DFT results

compound, symmetry, system, theory, remark, result, measured
Th₂Al₃Si, "Pmm2, #25", (1 1 1) facet, r²SCAN, -, surface formation energy 1.14 J m-2, -
CuHgSI, "Pna2₁, #33", -, r²SCAN+rVV10 and r²SCAN, -, C44 11.2 GPa; C55 11.5 GPa; C66 13.1 GPa, -
HfTi₃N₂, "Amm2, #38", -, r²SCAN+rVV10, -, shear modulus of elasticity 113 GPa; elastic modulus (E) 289 GPa, -
Sr2CaAl2As4, C2/m, -, r²SCAN+rVV10, -, Ca quadrupolar coupling constant CQ (absolute value) 3.57 MHz; highest zero-field quadrupole resonance frequency of the Ca nuclei 0.764 MHz; electric field gradient Vzz at Al -1.82 ×10²¹ V/m²; aluminum electric field gradient (EFG) asymmetry parameter 0.27; Al quadrupolar coupling constant CQ (absolute value) 6.44 MHz; highest zero-field quadrupole resonance frequency of the Al nuclei 1.91 MHz, -
high-temperature monoclinic bismuth(III) phosphate, -, -, r²SCAN, -, average partial charge on bismuth by Bader partitioning 2.16 e; average partial charge on phosphorus by Bader partitioning 3.87 e; average partial charge on oxygen by Bader partitioning -1.51 e, -
Hf2Rh5Ge, Pbam, -, r²SCAN, -, Ge 4p electron count per atom (filled states) 2.8; barycentre of the filled part of the Ge 4p band referenced to the Fermi energy -4.24 eV, -
Ti₉V₂Co₂NiC₁₁, "P4/mmm, #123", -, r²SCAN, the magnetic order is undecided, total magnetic moment per atom 0.17 μB/atom, -
TiNiPdPt, "I4̄m2, #119", -, r²SCAN, -, N_3d(EF) of Ti in states/(eV·Ti atom) 0.42; N_3d(EF) of Ni in states/(eV·Ni atom) 0.86; N_4d(EF) of Pd in states/(eV·Pd atom) 0.28; N_5d(EF) of Pt in states/(eV·Pt atom) 0.37, -
Sr3LaV2O8, Amm2, -, r²SCAN+U, -, effective mass of holes in the a direction 1.8 m_e; mh* along b 2.5 m_e, -
Y₆Al₂O, "Fm3̄m, #225", "(1 1 1) facet, 16.4 Å film", HISS, -, N(E) within ~0.2 eV of EF 0.819 states/eV per atom, -
BaVN₂, "Cmce, #64", -, r²SCAN, without LO-TO splitting, maximum zone-center phonon frequency (no LO-TO splitting) 840 cm^-1, -
RuP₃, "P1̄, #2", "H interstitial (Hᵢ), in the growth that favours it most", r²SCAN with HSE06 band edges, -, formation energy (EF = Eg/2) 1.44 eV, -
β-hafnium molybdate, -, -, r²SCAN, -, "mean linear CTE at 300 K 6.2 10⁻⁶/K; average linear thermal expansion coefficient between 300 and 1000 K 7.3 10⁻⁶/K; αL (full QHA, 300 K) 6.4 10⁻⁶/K; average Gruneisen parameter at 300 K 0.77; thermal pressure slope αV·KT at 300 K 1.8 MPa/K; relative volume increase due to zero-point motion 0.59 % of volume", "HfMo2O8 (trigonal, P-31c): linear thermal expansion coefficient = 90.1 10⁻⁶/K (along c, 298 to 473 K)"
GdCoPbSi2, Aem2, at 5 GPa, r²SCAN, -, total magnetic moment per atom 1.39 μB/atom, -
MnCu, Pmmm, 1 + 1 superlattice, GGA-PBEsol, -, mean atomic volume 11.3 Å^3/atom, -
Mg₁₆Zr₁₆BN₃₂, "P1, #1", no spin, r²SCAN, -, formation energy per atom -1.52 eV/atom, -